Computed values

[r2SCAN meta-GGA] Na₂O₂ (P6̄2m): slope of E_g versus pressure = 34.3 meV/GPa, calculated bandgap volume deformation potential α_V = -1.97 eV, calculated rate of change of the minimum vertical gap with the natural logarithm of volume = -2.73 eV, bulk modulus under hydrostatic loading = 57.4 GPa
[r2SCAN meta-GGA] YMg2Cu9 (P63/mmc), dilute S solute (remark: it replaces Cu; with a chemical potential of -0.1 eV for the replaced atom): enthalpy of dissolution of the solute from its elemental form = -1.28 eV
[r2SCAN+rVV10] CdI2-type RhTe₂ (remark: metallic, and in good metals electrons carry most of the heat): charge-carrier thermal conductivity LσT at 300 K calculated with r²SCAN = 20 W m⁻¹ K⁻¹, Pugh ratio (K/G) = 2.82, longitudinal elastic wave velocity (v_l) = 3.26 km/s, transverse wave speed c_T = 1.60 km/s, Debye-averaged speed of sound = 1.80 km/s, θ_D = 185 K, minimum lattice thermal conductivity = 0.43 W m⁻¹ K⁻¹
[r2SCAN+U] KV(HPO₄)(PO₄) (Pc) (remark: without scattering by spins): lattice thermal conductivity along the a axis at 300 K from the Boltzmann transport equation with r2SCAN+U = 1.44 W m⁻¹ K⁻¹, lattice thermal conductivity along the b axis at 300 K (BTE, r2SCAN+U) = 0.77 W m⁻¹ K⁻¹, κ_ph ∥ c (300 K, BTE, r2SCAN with Hubbard U) = 0.93 W m⁻¹ K⁻¹, lattice thermal conductivity along the most conductive direction at 300 K (BTE, r2SCAN+U) = 1.48 W m⁻¹ K⁻¹, κ_l,avg (300 K, isotopically pure, BTE, r²SCAN+U) = 1.06 W m⁻¹ K⁻¹
[r2SCAN+rVV10] (13̄0) RbKPbSnBr₂Cl₄ surface (P1̄): γ_surf = 0.26 J/m²
[r2SCAN+rVV10] Ba₂Sr₃Bi₃ (P6₃/mcm): nearest-neighbour Sr–Bi distance = 3.35 Å, nearest-neighbour Ba–Bi distance = 3.63 Å
[r2SCAN meta-GGA] BaCrRuP₂ (I4̄m2): average net Bader charge per Ba atom = 1.33 e, average net Bader charge per Cr atom = 0.90 e, average net Bader charge per Ru atom = -0.21 e, average net Bader charge per P atom = -1.01 e
[r2SCAN meta-GGA] ZrCoGe (P-62m): enthalpy of formation = -0.67 eV/atom